Calculated properties

[r2SCAN+rVV10] FeCu3S8 (R-3): volume of the unit cell (hexagonal axes, 36 atoms) = 543.6 Å³
[DFT (PBEsol)] LaZn4 (I4/mmm): volume of the unit cell = 183.5 Å³, number of formula units Z = 2
[DFT (r2SCAN)] Sn8RhCa2 (P4/mmm): volume of the unit cell = 276.3 Å³, number of formula units Z = 1, volume per atom = 25.12 Å³
[vdW-DF-cx] ZrV (Cmmm) (remark: not the ground state): volume of the unit cell (Z = 2) = 70.11 Å³
[hybrid DFT (HSE06)] HgPbSe2 (P-4m2): volume of the unit cell = 138.4 Å³, number of formula units Z = 1
[r2SCAN+rVV10] double perovskite CuBiCs2Br6: volume of the unit cell (40 atoms) = 1314 Å³
[vdW-DF3-opt1] RuCuZn2 (P4/mmm): volume of the unit cell (4 atoms) = 51.12 Å³
[DFT (r2SCAN)] YRhH6 (R-3m): volume of the unit cell (hexagonal axes) = 196.8 Å³, number of formula units Z = 3
[PBE+D3(BJ)] FeSe2 (Pa-3): volume of the unit cell = 186.5 Å³, number of atoms in the cell = 12
[DFT (PBEsol)] CoPd (P-6m2): volume of the unit cell (Z = 1) = 25.65 Å³
[DFT (r2SCAN)] calcium disulfide (I4/mcm): volume of the unit cell = 251.5 Å³, number of formula units Z = 4
[DFT (r2SCAN)] PtSrSe2 (C2/m): volume of the unit cell = 216.4 Å³, number of formula units Z = 2
[DFT (PBEsol)] CsCuI3 (P63/mmc): volume of the unit cell (10 atoms) = 350.3 Å³
[r2SCAN+rVV10] MoV2Ti (Fm-3m): volume of the unit cell = 232.9 Å³, number of formula units Z = 4
[DFT (r2SCAN)] Al2Co3Mn (P4/mmm): volume of the unit cell = 69.00 Å³, number of atoms in the cell = 6
[DFT (r2SCAN)] CdCuPS4 (P-42c): volume of the unit cell (14 atoms) = 307.9 Å³, volume per atom = 21.99 Å³
[hybrid DFT (HSE06)] ZnNaAs (P4/nmm): volume of the unit cell (Z = 2) = 123.2 Å³, volume per atom = 20.53 Å³
[DFT (r2SCAN)] LaErO3 (Pnma): volume of the unit cell (Z = 4) = 298.2 Å³
[hybrid DFT (HSE06)] rubidium bromide (R3m): volume of the unit cell (hexagonal axes, Z = 6) = 509.4 Å³
[rigid-ion Morse (force field)] SnSi2O6 (C222): volume of the unit cell = 302.6 Å³, number of atoms in the cell = 18
[PBE0] beta-cristobalite SiO2 (I-42d): volume of the unit cell = 184.6 Å³, number of formula units Z = 4, volume per atom = 15.38 Å³
[DFT (r2SCAN)] sodium yttrium fluoride (P4/nbm): volume of the unit cell (12 atoms) = 157.4 Å³
[SevenNet-0 (machine-learned potential)] SbGaH6 (Fm-3m): volume of the unit cell (Z = 4) = 334.7 Å³
[EAM (force field)] Cu3Co (R-3m): volume of the unit cell (hexagonal axes) = 139.8 Å³, number of formula units Z = 3